| compound | space group | case | method | remark | substitution energy E_sub [eV] |
|---|---|---|---|---|---|
| SrPd2GeP | I4mm | Li substituting for Pd, 1 in 10 | r²SCAN+SOC | doubtful: it includes the strain energy of another functional's geometry | -0.1 |
| Pd6Cu2Ge | #12 | substitutional As impurity at the Ge site (As_Ge), substitution level 1/4 | HSE06 | - | 0.5 |
| CaSc2Zr3N6 | #2 | substitutional Bi impurity at the Zr site (Bi_Zr) (site 2 of 2), substitution level 1/9 | PBEsol | - | 6.6 |
| Ta3W2Fe | #123 | substitutional Os impurity at the Fe site (Os_Fe), substitution level 1/4 | PET-OMat-S (machine-learned potential) | - | -0.8 |
| Sr2AgSn5 | #107 | substitutional Ga impurity at the Sn site (Ga_Sn) (8-fold site), substitution level 1/20 | PBEsol | - | 0.2 |
| FeIr6Pt | #123 | substitutional Ru impurity at the Ir site (Ru_Ir) (next to 2 Fe, 8 Ir and 2 Pt), substitution level 1/24 | r2SCAN | doubtful | 0.0 |
| Cu2HgSiS4 | Pmn21 | Re substituting for Hg, 1 in 4 | r²SCAN+D3(BJ)-ATM | doubtful: it includes the strain energy of another functional's geometry | 2.9 |
| Bi2Te3-type In2Te3 | #166 | substitutional Ge impurity at the In site (Ge_In), substitution level 1/14 | rVV10 | - | 0.5 |